We ran r2SCAN+rVV10 on LiCuS in F-43m and found that its heat of formation is -0.8 eV atom⁻¹.